DFT results

DFT-r2SCAN gives orthorhombic CuRaTe2O7 (space group Ama2, No. 40) a c-axis hole effective mass of 2.5 mₑ and a hole effective mass along the a axis of 25 mₑ. r2SCAN+rVV10 gives monoclinic C12H8CaN2O6 (space group P2_1/c, No. 14) a hole effective mass at 13° from the normal to the ab plane of 2.5 mₑ, a hole effective mass along the b axis of 6.6 mₑ and a hole effective mass mh* at 13° from [100] of 8.2 mₑ. r2SCAN+rVV10 gives orthorhombic Au2SiS3 (space group Pnnm, No. 58) a hole effective mass along the a axis of 0.56 mₑ, a c-axis hole effective mass of 0.68 mₑ and a hole effective mass along the b axis of 1.7 mₑ. DFT-r2SCAN gives MnAl2H5 (space group I4mm) a mh (∥ ab) of 1.5 mₑ and a c-axis hole effective mass of 0.43 mₑ. DFT-r2SCAN predicts that rhombohedral Ag6TlF12 (space group R-3, No. 148) has a mh (∥ ab) of 8.4 mₑ and a c-axis hole effective mass of 7.1 mₑ. r2SCAN+U predicts that monoclinic RuFeSr2O6 (space group C2/m, No. 12) has a valence-band hole effective mass at an angle of 14° to the reciprocal axis a* of 2.3 mₑ, a hole effective mass mh* at 14° from [001] of 2.4 mₑ and a hole effective mass along the b axis of 2.5 mₑ. r2SCAN+rVV10 predicts that rhombohedral C18H6Ca3O12 (space group R-3, No. 148) has a mh (∥ ab) of 48 mₑ and a c-axis hole effective mass of 48 mₑ. r2SCAN+U gives monoclinic Fe3VP4O16 (space group Pm, No. 6) a hole effective mass along the a axis of 7.8 mₑ and a hole effective mass along the b axis of 18 mₑ. DFT-r2SCAN predicts that monoclinic LaO2H (space group P2_1/m, No. 11) has a hole effective mass mh* at 8° from [100] of 3.0 mₑ, a hole effective mass along the b axis of 3.2 mₑ and a hole effective mass at 8° from the normal to the ab plane of 3.4 mₑ. r2SCAN+rVV10 predicts that hexagonal UHBr2 (space group P6_3/mmc, No. 194) has a mh (∥ ab) of 8.1 mₑ. DFT-r2SCAN gives YCu2ScO2Se2 (space group P4mm) a mh (∥ ab) of 0.61 mₑ and a c-axis hole effective mass of 2.8 mₑ. r2SCAN+rVV10 gives monoclinic CrZnCsTe3 (space group P2_1/m, No. 11) a hole mass 10° off [101] of 0.33 mₑ, a hole effective mass along the b axis of 1.4 mₑ and a hole mass 3° off [10−1] of 2.1 mₑ. DFT-r2SCAN gives CsTl(SO4)2 (space group P-3) a mh (∥ ab) of 6.4 mₑ and a c-axis hole effective mass of 4.5 mₑ. DFT-r2SCAN predicts that monoclinic PaLi2Na2Se4 (space group C2/m, No. 12) has a hole effective mass along the b axis of 7.1 mₑ. DFT-r2SCAN gives orthorhombic Cd2CaKF8 (space group Pmmm, No. 47) a hole effective mass along the b axis of 2.9 mₑ and a hole effective mass along the a axis of 4.2 mₑ. r2SCAN+U+rVV10 gives TlCrSnCl6 (space group P312) a mh (∥ ab) of 7.6 mₑ and a c-axis hole effective mass of 8.0 mₑ. r2SCAN+U+rVV10 predicts that monoclinic InMnNaCl4 (space group P2_1/m, No. 11) has a c-axis hole effective mass of 0.73 mₑ and a hole effective mass along the b axis of 3.0 mₑ. r2SCAN+U gives monoclinic V2Ni2O7 (space group C2/m, No. 12) a hole effective mass along the b axis of 6.6 mₑ, a hole effective mass mh* at 9° from [001] of 6.9 mₑ and a valence-band hole effective mass at an angle of 9° to the reciprocal axis a* of 12 mₑ. DFT-r2SCAN predicts that Ba3PbO4 (space group C2/m) has a hole effective mass along the b axis of 0.61 mₑ, a hole effective mass mh* at 6° from [100] of 0.62 mₑ and a hole effective mass at 6° from the normal to the ab plane of 0.84 mₑ. r2SCAN+rVV10 gives K2NpSe3 (space group C2/m) a hole effective mass mh* at 6° from [100] of 4.5 mₑ, a hole effective mass along the b axis of 6.1 mₑ and a hole effective mass at 6° from the normal to the ab plane of 15 mₑ. r2SCAN+rVV10 predicts that trigonal CdCaBaBr6 (space group P-31c, No. 163) has a mh (∥ ab) of 12 mₑ and a c-axis hole effective mass of 4.4 mₑ. DFT-r2SCAN predicts that trigonal Cu2RbCs3F9 (space group P-3m1, No. 164) has a mh (∥ ab) of 40 mₑ and a c-axis hole effective mass of 49 mₑ. DFT-r2SCAN gives orthorhombic Al3PmSrO7 (space group Cmm2, No. 35) a c-axis hole effective mass of 2.7 mₑ and a hole effective mass along the b axis of 7.0 mₑ. r2SCAN+rVV10 predicts that orthorhombic PbS2 (space group Pnnm, No. 58) has a hole effective mass along the b axis of 0.23 mₑ, a c-axis hole effective mass of 1.5 mₑ and a hole effective mass along the a axis of 1.7 mₑ.